Simulation summary

| crystal | space group | theory | Reuss bulk modulus at 300 K by r2SCAN [GPa] |
|---|---|---|---|
| Fe5Co2 | R-3m | r²SCAN, Reuss's bound at 300 K | 188.5 |
| CrCoSi | Pnma | r²SCAN, Reuss's bound at 300 K | 159.4 |